DFT results

Y$_{3}$PdIn$_{2}$Al$_{3}$(10-10) surface (No. 189), slab thickness = 6.2 Å
functional: DFT-LDA
remark: doubtful: it includes the strain energy of another functional's geometry
surface energy: 1.50 J m⁻²

cubic columbium carbide(100) surface, top layer NbC, then NbC
functional: r2SCAN meta-GGA
surface energy: 1.54 J m⁻²
expt.: NbC (Fm-3m): mean surface energy 2.35 J/m²

zinc cobaltite (ZnCo$_{2}$O$_{4}$) (No. 10), (111) slab, treated as non-magnetic
functional: r2SCAN meta-GGA
surface energy: 1.09 J m⁻²

ordered Na$_{0.5}$Li$_{1.5}$AgSb(113) surface (No. 115)
functional: r2SCAN+rVV10
surface energy: 0.73 J m⁻²